Simulation summary

ScCuAgSe3 (Cmcm) by r²SCAN+rVV10 => 4d-projected local density of states at the Fermi level per eV per silver atom 0.22, 3d-projected local density of states at the Fermi level per eV per copper atom 0.56, 3d-projected local density of states at the Fermi level per eV per scandium atom 0.18, 4p-projected local density of states at the Fermi level per eV per selenium atom 0.72
barytocalcite BaCaC2O6, point defect N_O, site 4f at 0.35 0.54 0.11 by r²SCAN with HSE06 band edges => zero-phonon transition energy for electron capture by the q = 0 defect 4.02 eV, reorganization energy for electron capture by the q = 0 defect 1.35 eV, average vibrational quantum for electron capture by a centre of charge 0 90 meV, lower bound on the Huang–Rhys factor S for electron capture in charge state 0 15.0, classical NMP barrier (e⁻ capture, initial charge state 0) 1.31 eV, emission peak energy for radiative electron capture in charge state 0 2.66 eV
double perovskite TaNdSr2O6 by r²SCAN => K/μ 2.04, longitudinal acoustic velocity 5.89 km s⁻¹, vt 3.21 km s⁻¹, average sound velocity 3.58 km s⁻¹, θD 434 K, minimum lattice thermal conductivity 1.1 W/(m K)
NiFeO5P (Pnma), (100) surface, O termination above FeO2P, from the bulk band edges by HSE06 => CBM depth below vacuum 5.68 eV
WAl6O12 (R-3) by a learned potential, quasi-harmonic to first order, on a structure that the potential relaxed and DFT didn't => direction-averaged linear CTE at 300 K (MLIP) 5.2 ppm/°C, mean linear thermal expansion coefficient from 300 to 1000 K predicted by a machine-learning potential 7.1 ppm/°C, thermodynamic Grüneisen parameter at 300 K computed with a machine-learned interatomic potential 1.33, constant-volume temperature derivative of pressure at 300 K from a machine-learned force field 4.03 MPa/K, lattice thermal expansion coefficient (1/a)(da/dT) at 300 K with an ML potential 5.4 ppm/°C, b-axis CTE at 300 K (ML potential) 5.4 ppm/°C
Mn3C2 (R-3c) by r²SCAN => bulk modulus B 241 GPa
CsC6HO4Cl2·2H2O (P21/c) by r²SCAN+rVV10 shifted to the HSE06 gap => n(589 nm) at 52° from c 1.89, refractive index at 589 nm in a direction 25° from the a axis 2.29, n (E ∥ b, λ = 589 nm) 2.44
Mg2Y6C (C2/m) by r²SCAN => optical reflectivity R at 450 nm 36 %, optical reflectivity R at 550 nm 47 %, optical reflectivity R at 633 nm 48 %, optical reflectivity R at 650 nm 48 %
CoMn3N4 (I-42m) by r²SCAN => average on-site plus induced spin moment μs per Co 2.25 μB
UB4H16 (Cmcm) by r²SCAN+rVV10 => magnetization M 0.10 Bohr magnetons per atom
CuGeAsTe (Pca21) by r²SCANh => magnetization M 0.00 Bohr magnetons per atom
GaSn2CuO4 (C2/m), +3% uniaxial strain along [001] by HSE12s => volume 14.5 Å^3/atom